First-principles data

We ran MACE-MPA-0+D3(BJ) (machine-learned potential) on SiNH$_6$F [R3m, rhombohedral] and found that its unit-cell volume (hexagonal axes) is 274.0 Å³ and its number of atoms in the cell is 27.